Simulation summary

When tetragonal FePdPtAu [P4mm, #99] is calculated with r2SCAN, the C11 is 239 GPa, the C12 is 140 GPa, the C13 is 170 GPa, the C33 is 218 GPa, the C44 is 69.4 GPa and the C66 is 49.4 GPa.
When a (112̄0) slab of rhombohedral LaZnPS [R3̄m, #166] (thickness t = 6.5 Å) is calculated with HSE06, the average nearest-neighbor distance is 2.564 Å, the vertical distance between the film's topmost and bottommost nuclei is 5.136 Å and the shortest nearest-neighbor distance is 2.379 Å.
We ran HSE06 on orthorhombic Ga₃AlP₂As₂ [Fmm2, #42] (+1% equibiaxial strain in (100)) and found that its calculated minimum direct energy gap is 2.054 eV, its strain energy per atom is 2.132 meV atom⁻¹ and its mean biaxial stress (tension positive) is 1.752 GPa.
We ran r2SCAN+U+rVV10 on orthorhombic K₅CrCl₈ [Cmmm, #65] and found that its ΔHf is -1.99 eV/atom.